{"compound": "Mg5ZrRh6", "space_group": "Cmmm", "method": "r2SCAN meta-GGA", "V/N [Å³/atom]": 15}
{"compound": "Ta2GaB", "space_group": "P6_3/mmc", "method": "r2SCAN meta-GGA", "interband ε2 at 0.5 eV": 27, "interband ε2 at 0.75 eV": 26, "interband ε2 at 1 eV": 24, "interband ε2 at 1.25 eV": 24, "interband ε2 at 1.5 eV": 21, "interband ε2 at 2 eV": 18}
{"compound": "ZnBeS2", "space_group": "Cm", "method": "r2SCAN meta-GGA", "remark": "without LO-TO splitting", "highest-frequency Γ mode without LO–TO splitting [cm⁻¹]": 562}
{"compound": "K4PdP2S8", "space_group": "P-1", "system": "neutral P vacancy, P-rich", "method": "r²SCAN+rVV10", "remark": "ends as S on P's site beside a vacancy of S", "ΔEf [eV]": 3.3}
{"compound": "Cd2FePuO6", "space_group": "R-3", "method": "r²SCAN+U", "5f orbital population per Pu atom (occupied states)": 4.6, "barycentre of the filled part of the Pu 5f band referenced to the valence band edge Ev [eV]": -1.84, "2p orbital population per O atom (occupied states)": 5.0, "barycentre of the filled part of the O 2p band referenced to the valence band edge Ev [eV]": -2.55}
{"compound": "CuMgP4O12", "space_group": "C2/c", "method": "r2SCAN meta-GGA", "magnetic moment per atom [μ_B/atom]": 0.1}
{"compound": "LuOs2Si2", "space_group": "I4/mmm", "method": "r2SCAN meta-GGA", "ħω_p [eV]": 4.76, "RMS Fermi velocity [×10⁵ m/s]": 5.22, "product of resistivity and mean free path [×10⁻¹⁶ Ω m²]": 11.8, "minimum unscreened plasma frequency [eV]": 4.49, "largest principal plasma frequency [eV]": 5.26, "resistivity × MFP along the best axis [×10⁻¹⁶ Ω m²]": 9.60}
{"compound": "ordered Sr0.25Ca0.75Po", "space_group": "Pm-3m", "system": "(110) plane strained biaxially by +0.5%", "method": "HSEsol", "threshold energy for strong absorption (10 per micrometer) [eV]": 3.019, "reflectivity at 589 nm [%]": 22.76, "refractive index at 589 nm": 2.825, "imaginary part of the refractive index at 589 nm": 0.000, "refractive index at 193 nm": 1.803, "imaginary part of the refractive index at 193 nm": 2.399}
{"compound": "YAG (Y3Al5O12)", "space_group": "Ia-3d", "method": "r2SCAN meta-GGA", "compressional wave velocity vp [km/s]": 8.64, "transverse sound velocity [km/s]": 5.00, "Debye temperature TD [K]": 747, "lab value": "longitudinal speed of sound 8.56 km/s (garnet), transverse speed of sound 5.03 km/s (garnet, single crystal), Debye temperature 750 K (single crystal)"}
{"compound": "YScSi2", "space_group": "Amm2", "method": "HSE06 hybrid DFT", "density of states within about 0.2 eV of the Fermi energy [states/eV per atom]": 0.425, "Fermi velocity averaged over the Fermi surface [10⁵ m/s]": 5.386}
{"compound": "MgC2", "space_group": "P42/mnm", "method": "DD-r²SCANH", "computed electronic band gap [eV]": 4.7}
{"compound": "Na2PbNiF8", "space_group": "Cmmm", "method": "r²SCAN+U", "E above hull [meV per atom]": 68, "mass per unit volume [g cm⁻³]": 4.61, "energy of formation including the spin-orbit interaction [eV atom⁻¹]": -2.428}
{"compound": "HgZn2SeTe2", "space_group": "Imm2", "system": "+1% axial strain in the [010] direction", "method": "r2SCAN meta-GGA", "computed minimum vertical band gap [eV]": 0.602}
{"compound": "BaVSi2O7", "space_group": "Cmcm", "system": "T/K = 300", "method": "r²SCAN+U", "median MFP of heat-carrying phonons [nm]": 36, "median group velocity vg of the heat carriers [km/s]": 3.3, "median phonon lifetime (heat-carrying modes) [ps]": 12}
{"compound": "potassium hexachlorostannate (110) (Fm-3m)/indium phosphide (110) (F-43m) interface", "method": "r²SCAN+rVV10", "work of separation [J m-2]": 0.384, "minimum interfacial distance [Å]": 2.11, "dipole potential step across the interface [eV]": 0.127}
{"compound": "CaCdO2", "space_group": "P4/mmm", "method": "r²SCAN+SOC", "V/N [Å³/atom]": 13}
{"compound": "B2 MgAu", "space_group": "Pm-3m", "method": "r2SCAN meta-GGA", "electron-phonon coupling strength": 0.39, "relative contribution of the three lowest phonon branches to λ [%]": 84, "superconducting Tc [K]": 0.13, "superconducting critical temperature Tc (anisotropic calculation) [K]": 0.21, "superconducting transition temperature from the McMillan formula [K]": 0.14, "Allen–Dynes Tc [K]": 0.15}
{"compound": "SrSbBr", "space_group": "C2/m", "system": "temperature: 300", "method": "Boltzmann equation in r²SCAN+rVV10", "average frequency-normalised phonon broadening at 300 K from r2SCAN including dispersion interactions [%]": 1.6, "Wigner coherence term as a fraction of the total lattice thermal conductivity at 300 K (r2SCAN, Boltzmann transport) [%]": 5.14}
{"compound": "Cu2C3S3", "space_group": "P-1", "system": "Si(C) defect (site 3 of 3), 1-in-12 replacement", "method": "PET-OMAD-S (machine-learned potential)", "substitutional energy [eV]": 0.7}
{"compound": "ordered Cd0.5Zn0.5Se", "space_group": "I-42d", "system": "Se(i)^{0} defect, 32-site supercell, all Δμ = 0 relative to the elemental phases", "method": "r2SCAN meta-GGA", "ΔEf [eV]": 1.9}
{"compound": "Pd6ScO8", "space_group": "Fm-3m", "method": "r2SCAN meta-GGA", "Pd 4d PDOS at EF (states/eV/Pd atom)": 0.91, "Sc 3d PDOS at EF (states/eV/Sc atom)": 0.091, "O 2p PDOS at EF (states/eV/O atom)": 0.21}
{"compound": "Cs2TeF4Cl2", "space_group": "I4/mmm", "method": "DFT (PBEsol)", "total (electronic + ionic) dielectric constant": 6}
{"compound": "Mo2Sb2O11", "space_group": "R-3m", "method": "r²SCAN+rVV10", "second-order elastic constant C11 [GPa]": 170, "second-order elastic constant C12 [GPa]": 78.6, "second-order elastic constant C13 [GPa]": 28.8, "second-order elastic constant C33 [GPa]": 38.7, "second-order elastic constant C44 [GPa]": 23.6, "second-order elastic constant C14 [GPa]": -2.7}
{"compound": "CaPd2Sb", "space_group": "Pnma", "method": "r2SCAN meta-GGA", "calcium electric field gradient (Vzz) [×10²¹ V/m²]": 0.73, "EFG asymmetry parameter η at the Ca site": 0.88, "unsigned quadrupole coupling constant (QCC) of Ca [MHz]": 0.718, "Ca NQR frequency ν_NQR (highest line) [MHz]": 0.141, "palladium electric field gradient (Vzz) [×10²¹ V/m²]": -5.75, "EFG asymmetry parameter η at the Pd site": 0.96}
{"compound": "Mg2VBr6", "space_group": "C2/m", "method": "HSE06 hybrid DFT", "computed electronic band gap [eV]": 4.4}
{"compound": "AgZnAl6", "space_group": "Amm2", "method": "r2SCAN meta-GGA", "silver electric field gradient (Vzz) [×10²¹ V/m²]": -0.57, "EFG asymmetry parameter η at the Ag site": 0.04, "zinc electric field gradient (Vzz) [×10²¹ V/m²]": -0.35, "EFG asymmetry parameter η at the Zn site": 0.99, "unsigned quadrupole coupling constant (QCC) of Zn [MHz]": 1.03, "Zn NQR frequency ν_NQR (highest line) [MHz]": 0.272}
{"compound": "Hf2TiO6", "space_group": "P42/mnm", "method": "HSE06 hybrid DFT", "E_f [eV atom⁻¹]": -3.4}
{"compound": "AlLaBOxNy glass (Al:La:B = 79:14:7, O:N = 90:10)", "method": "r²SCAN+rVV10", "remark": "a learned potential made the glass", "average BEC of Al [e]": 2.71, "average BEC of B [e]": 2.03, "average BEC of La [e]": 3.93, "average BEC of N [e]": -2.18, "average BEC of O [e]": -1.96}
{"compound": "Hf2MnRh", "space_group": "P4/mmm", "system": "-1.6% uniaxial strain along [110]", "method": "DFT (PBEsol)", "min. optical phonon freq. at Γ (imag. as negative) [cm⁻¹]": 81.32}
{"compound": "GaSnBi2", "space_group": "Fm-3m", "method": "LAK", "E_f [eV atom⁻¹]": 0.4}
{"compound": "Ca2Eu2BiAsO", "space_group": "I4mm", "method": "r²SCAN+rVV10", "net spin magnetic moment including spin–orbit interaction [μB per formula unit]": 13.96}
{"compound": "C13H9CoNO5", "space_group": "C2/c", "method": "r²SCAN+rVV10", "VBM offset between the two spin channels [eV]": 0.60, "spin splitting between the conduction band edges [eV]": 0.27}